First-principles data

Within r2SCAN meta-GGA, PdMgTeO$_6$ (space group P$\bar{3}$1c) (at a temperature of 600 K) is found to have a frequency below which heat is carried (50%) of 103 cm-1 and a frequency below which heat is carried (90%) of 181 cm-1.

GaScMnS$_4$ (space group Pnma) (at a temperature of 600 K) was studied in r2SCAN meta-GGA, where its frequency below which heat is carried (50%) equals 43 cm-1 and its frequency below which heat is carried (90%) equals 126 cm-1.

Fe$_4$CoZnO$_8$ (space group F$\bar{4}$3m) (at a temperature of 600 K) was studied in r²SCAN+U, where its frequency below which heat is carried (50%) equals 60 cm-1 and its frequency below which heat is carried (90%) equals 155 cm-1.

Within r2SCAN meta-GGA, MgCr5S8 (space group I-4m2) (at 600 K) is found to have a frequency below which heat is carried (50%) of 59 cm-1 and a frequency below which heat is carried (90%) of 152 cm-1.

CuK$_5$PoO$_2$ (space group P4/mmm) (at a temperature of 300 K) was studied in r²SCAN+rVV10, where its frequency below which heat is carried (50%) equals 36 cm-1 and its frequency below which heat is carried (90%) equals 118 cm-1.

PdSe (space group P4$_2$/m) (at a temperature of 300 K) was studied in r2SCAN meta-GGA, where its frequency below which heat is carried (50%) equals 37 cm-1 and its frequency below which heat is carried (90%) equals 95 cm-1.

Within r2SCAN meta-GGA, Ti4SiN3 (space group P63/mmc) (at 600 K) is found to have a frequency below which heat is carried (50%) of 139 cm-1 and a frequency below which heat is carried (90%) of 245 cm-1.

Within r2SCAN meta-GGA, SnIn$_4$MgS$_8$ (space group R3m) (at a temperature of 300 K) is found to have a frequency below which heat is carried (50%) of 30 cm-1 and a frequency below which heat is carried (90%) of 80 cm-1.